Computed values

With r2SCAN+rVV10, we obtain for the (11-20) face of hexagonal Tm6CoBi2 in P-62m (terminated by 2 Tm, with CoBi2 beneath) an electron work function of 3.2 eV.
With optB86b-vdW, we obtain for rock-salt RbI in Fm-3m a cell parameter a of 7.305 Å. Experimentally, it has a = 7.325 Å (NaCl structure, x-ray diffraction).
With DFT (r2SCAN), we obtain for orthorhombic Mg14ZrGa in Amm2 a real part of the dielectric function at 633 nm of -24 and an ε″(633 nm) of 20.
With DFT (r2SCAN), we obtain for the (103) surface of SrBi2Ta2O9 in I4/mmm (ending in half a plane of SrO2 over TaO3, from the bulk band edges) a CBM depth below vacuum of 3.1 eV. When SrBi2Ta2O9 (Cmc21) is measured, the surface electron affinity is 3.4 eV (film, XPS).
With DFT (r2SCAN), we obtain for tetragonal EuIr2As2 in P4/nmm a compression modulus of 152 GPa.
Calculations on interstitial fluorine in rhombohedral LiSbF6 in R-3 (in the growth that favours it most) with r2SCAN with HSE06 band edges yield an E_form at the VBM (q = 0) of 2.60 eV and an E_form at the VBM (q = -1) of 6.17 eV.
With DFT (r2SCAN), we obtain for orthorhombic Ba3Au2Zn in Pnma a N_5d(EF) of Ba in states/(eV·Ba atom) of 0.88, a N_5d(EF) of Au in states/(eV·Au atom) of 0.041 and a N_3d(EF) of Zn in states/(eV·Zn atom) of 0.005.
With DFT (PBEsol), we obtain for BaTaNbO6 in Cm (+1.5% uniaxial strain along [001]) an ε(0) of 16.
With DFT (r2SCAN), we obtain for LiBaMnS3 in P21/m an electron effective mass along b of 0.39 m_0, an effective mass mn* for electrons 2° away from the c axis of 5.2 m_0 and an effective electron mass at 2° to the a* axis of 17 m_0.
Calculations on Zr2Fe3Co in R-3m with DFT (r2SCAN) yield a mean Bader basin volume V_Bader of Zr of 14.4 Å3, a mean Bader basin volume V_Bader of Fe of 14.8 Å3 and a mean Bader basin volume V_Bader of Co of 15.4 Å3.
With DFT (r2SCAN), we obtain for Li3SrSiO3N in P-1 a G of 46 GPa and a Young's modulus E of 116 GPa.
Calculations on hexagonal AuZn5 in P-62m (-1% biaxial strain in the (0001) plane) with DFT (LDA) yield a DOS within ~0.2 eV of EF of 0.197 states/eV per atom.